Computed values

Cd₂Li₂K₂Se₃S [C2, no. 5] was studied in PET-MAD-S 1.6 (machine-learned potential), where its volume equals 25.3 Å³ per atom.
Within LDA, Mo₂As₃ [P2₁/m, no. 11] is found to have a density of states within about 0.2 eV of the Fermi level of 0.477 states/eV per atom.
TaNpRbO₆ [Imma, no. 74] was studied in r2SCAN, where its sizes of spin moments (with spin-orbit coupling, Np) equals 0.94 μB.
Within r2SCAN, Ba3Sc2O5Te [P4/mmm] (at 600 K) is found to have a frequency below which heat is carried (50%) of 62 cm-1 and a frequency below which heat is carried (90%) of 320 cm-1.
HfNi2Al5 [I4/mmm] (-1.5% biaxial strain in the (001) plane) was studied in PBEsol, where its density of states within about 0.2 eV of the Fermi level equals 0.283 states/eV per atom, its energy relative to the unstrained cell equals 5.273 meV/atom and its mean in-plane stress, positive in tension equals -3.968 GPa.
La2Hf2O5Te2 [I4/mmm] (at 600 K) was studied in r2SCAN+rVV10, where its lattice thermal conductivity equals 3.5 W/(m K), its isotopically pure lattice thermal conductivity equals 3.5 W/(m K), its lattice thermal conductivity in 100 nm grains equals 2.7 W/(m K), its lattice thermal diffusivity equals 1.8 mm²/s, its isochoric heat capacity equals 1.95 MJ/(m³ K) and its heat capacity weighted anharmonic linewidth percent of frequency equals 4.9.
SnGaAg₂Sr [Imm2, no. 44] was studied in r2SCAN, where its shear modulus equals 22.2 GPa, its Young's modulus equals 59.1 GPa, its Poisson ratio equals 0.33, its density equals 6.94 g/cm³, its hydrostatic bulk modulus equals 57.4 GPa and its universal anisotropy index equals 0.45.
Within r2SCAN, PtNi₂Ge₄ [R3̄m, no. 166] is found to have a mean Bader basin volume (Ni) of 12.2 Å³, a mean Bader basin volume (Pt) of 20.4 Å³ and a mean Bader basin volume (Ge) of 15.5 Å³.